Computed values

barium palladium selenide (BaPdSe) in Cmcm, no. 63 was studied in DFT (r2SCAN), where its calculated band gap equals 0.0 eV.

Within DFT (r2SCAN), strontium protactinium oxide (SrPa<sub>4</sub>O<sub>10</sub>) in I4/mmm, no. 139 is found to have a nearest neighbours (Pa–O) of 2.21 Å and a nearest neighbours (Sr–O) of 2.53 Å.

Within DFT (r2SCAN), Ni<sub>3</sub>Ir intermetallic in Pmm2, no. 25 is found to have a plasma frequency of 5.32 eV, a rms Fermi velocity of 2.92 ×10⁵ m/s, a resistivity times mean free path of 6.55 ×10⁻¹⁶ Ω m², a lowest plasma frequency of 4.55 eV, a highest plasma frequency of 6.21 eV and a resistivity times mean free path along best axis of 5.11 ×10⁻¹⁶ Ω m².

strontium sulfide (SrS<sub>3</sub>) in P-42<sub>1</sub>m, no. 113 was studied in DFT (PBEsol), where its bulk modulus equals 46 GPa.

Within r²SCAN+rVV10 and r²SCAN, tin oxide (SnO) in Pmn2<sub>1</sub>, no. 31 is found to have a strongest Raman line of 242 cm-1, a strongest Raman line percent of area of 39, a strongest Raman line efficiency of 1200 ×10⁻⁹ per cm per sr, a total Raman efficiency of 3100 ×10⁻⁹ per cm per sr and a mean electronic permittivity of 6.33.

The (110) surface of Hf5VRu4 in P4/mmm (4.5 Å film) was studied in hybrid DFT (HSE06) (remark: not the ground state; doubtful), where its calculated band gap equals 0.0 eV.

Cu-site Ni in monoclinic Cu<sub>2</sub>SiS<sub>3</sub> (Wyckoff site 4a, (x, y, z) = (0, 0.25, 0.5), atomic chemical potentials minimizing the defect formation energy) was studied in r²SCAN with HSE06 band edges, where its formation energy with Fermi level in mid gap equals 1.03 eV.

Within r²SCAN with spin–orbit coupling, electrons in zinc indium telluride (Zn<sub>3</sub>In<sub>2</sub>Te<sub>6</sub>) in R3, no. 146 is found to have a highest power factor over relaxation time (with a coefficient of at least 100 microvolt per K, 300 K) of 1.5 ×10¹⁰ W/(m K² s).